r2SCAN+rVV10 run on monoclinic C₁₆H₁₀ClN₃O₂Zn in P2₁/m (remark: without LO-TO splitting) finished: highest zone-center phonon frequency = 3240 cm⁻¹
vdW-DF3-opt2 run on tetragonal LaAg₂Al₂ in I4/mmm (remark: without LO-TO splitting) finished: highest zone-center phonon frequency = 344 cm⁻¹